First-principles data

crystal  space group  method  share of the lattice thermal conductivity that is tunnelling between modes in r2SCAN+U at 300 K [%]  mean width of the phonons, as a share of their frequency, in r2SCAN+U at 300 K [%]
triclinic PdVO3  P-1  Boltzmann equation in r2SCAN+U  2.96  2.2